Simulation summary

hexagonal AsNiPa (P-6m2) / DFT (r2SCAN) / arsenic 4s occupation number per atom 1.4 / centre of gravity of the occupied As 4s states with respect to the Fermi energy -12.01 eV / arsenic 4p occupation number per atom 3.5 / centre of gravity of the occupied As 4p states with respect to the Fermi energy -4.26 eV
tetragonal GeNi6Sb (P4/mmm) / DFT (r2SCAN) / nickel 3d occupation number per atom 8.9 / centre of gravity of the occupied Ni 3d states with respect to the Fermi energy -2.14 eV / germanium 4s occupation number per atom 1.5 / centre of gravity of the occupied Ge 4s states with respect to the Fermi energy -10.04 eV / germanium 4p occupation number per atom 3.1 / centre of gravity of the occupied Ge 4p states with respect to the Fermi energy -5.08 eV